{"formula": "MoTe₂/WTeSe van der Waals heterostructure", "xc": "r²SCAN+rVV10 with HSE06 band edges", "conduction band step from WTeSe to MoTe₂ [eV]": 0.153}
{"formula": "monoclinic Sc₅SiTe₅", "sg": "C2/m, #12", "xc": "r²SCAN+rVV10", "nearest-neighbour bond length d(Sc–Si) [angstrom]": 2.69, "nearest-neighbour bond length d(Sc–Te) [angstrom]": 2.86}
{"formula": "Li2RaGeTe2Se2", "sg": "Fmm2", "xc": "LAK", "me* [m₀]": 0.39}
{"formula": "triclinic C₂₈H₂₆N₂Te₂", "sg": "P1̄, #2", "xc": "r²SCAN+rVV10", "me* [m₀]": 2.90}